DFT results

| compound | space group | functional | remark | result |
|---|---|---|---|---|
| GaSbP2 | Ima2 | DFT (PBEsol) | - | cell volume V (32 atoms) 699.7 Å³; volume per atom 21.86 Å³ |
| Hf4SnC2As | P-6m2 | MACE-MPA-0 (machine-learned potential) | - | cell volume V 133.2 Å³; number of atoms in the cell 8 |
| BaAg2Ga3 | P6/mmm | DFT (r2SCAN) | - | cell volume V (Z = 1) 128.7 Å³; volume per atom 21.45 Å³ |
| MgZrIrIn | F-43m | DFT-LDA | - | cell volume V 275.6 Å³; number of formula units Z 4; volume per atom 17.23 Å³ |
| AuLi3 | Pm-3m | DFT (r2SCAN) | - | cell volume V 61.84 Å³; number of formula units Z 1 |
| In4PAs2Sb | R3m | GFN1-xTB (tight binding) | - | cell volume V (hexagonal axes) 699.7 Å³; number of formula units Z 3 |
| germanium carbide | P63/mmc | GFN1-xTB (tight binding) | doubtful: it relaxed to a cell whose proportions differ from the given one's by over 8% | cell volume V 76.79 Å³; number of formula units Z 2; volume per atom 19.20 Å³ |
| Cs2AgVSe4 | Ibam | r²SCAN+rVV10 | - | cell volume V (Z = 4) 1015 Å³ |